First-principles data

[r2SCAN+rVV10] monolayer SnS2 supported on Ta(100) (remark: the sheet didn't stay whole): unrelaxed separation energy per unit area = 8.808 J/m^2, interfacial separation d_int = 1.252 Å, work function Φ of the contact = 3.927 eV, vacuum level shift on adding the 2D layer = 1.765 eV
[AM05] KCuBi2O2Se2 (#115) (remark: doubtful): orientationally averaged effective hole mass (harmonic average) = 0.772 m0
[r2SCAN+rVV10] W2MoSe4S2 (#156): atomic volume = 20.4 Å³/atom
[r2SCAN+rVV10] K3TlU2Se6 (#12): Nv at room temperature = 2.3e+20 cm^-3, E(VB) − E(VB−1) in the spin channel of the valence-band maximum = 0.02 eV, E_VBM − E_VBM(opposite spin) = 0.19 eV
[HSE06] Sr4N2S (#63): ε∞ = 5.40, n = 2.32, linear birefringence = 0.078, sub-bandgap reflectance = 0.159, electronic polarizability = 23.1 Å³ per formula unit
[r²SCAN] Zr4Pt (#87): (ρλ)_max (worst transport axis) = 15.9 ×10⁻¹⁶ Ω m²
[r²SCAN] Ca2BiNbO6 (#36) (remark: signs depend on the cell's orientation): ionic Pockels coefficient r23 = 1.72 pm/V, ionic Pockels coefficient r13 = 1.26 pm/V, ionic Pockels coefficient r33 = -0.83 pm/V, ionic Pockels coefficient r42 = 0.57 pm/V, ionic Pockels coefficient r51 = -0.07 pm/V
[r2SCAN+rVV10] amorphous Ge12As22Te66 (remark: a learned potential made the glass): ρ = 5.387 g/cm³, elastic modulus = 20.113 GPa, average coordination number = 2.527, mean bond distance = 2.670 Å, formation energy E_f = 0.089 eV atom⁻¹